DFT results

With r2SCAN+rVV10, we obtain for the 119Sn Mössbauer resonance in SnInBa₂Te₅ in Cmc2₁ a chemical isomer shift of tin relative to SnO₂ or CaSnO₃ of 2.86 mm/s, a Sn quadrupole splitting of 0.53 mm/s, a main component V_zz of the EFG tensor at Sn of -6.33 ×10²¹ V/m² and an asymmetry parameter of the electric field gradient at Sn of 0.15.
Calculations on the 119Sn Mössbauer resonance in SnCu₂ in Fd-3m with DFT (r2SCAN) yield a chemical isomer shift of tin relative to SnO₂ or CaSnO₃ of 2.37 mm/s and a Sn quadrupole splitting of 0.00 mm/s.
Calculations on the 119Sn Mössbauer resonance in SnCu₆Si in Pmm2 with DFT (r2SCAN) yield a chemical isomer shift of tin relative to SnO₂ or CaSnO₃ of 1.54 mm/s, a Sn quadrupole splitting of -0.20 mm/s, a main component V_zz of the EFG tensor at Sn of 2.40 ×10²¹ V/m² and an asymmetry parameter of the electric field gradient at Sn of 0.02.
With DFT (r2SCAN), we obtain for the 119Sn Mössbauer resonance in SnIr₂Hf₂ in P4/mbm a chemical isomer shift of tin relative to SnO₂ or CaSnO₃ of 1.69 mm/s, a Sn quadrupole splitting of -0.36 mm/s, a main component V_zz of the EFG tensor at Sn of 4.36 ×10²¹ V/m² and an asymmetry parameter of the electric field gradient at Sn of 0.00.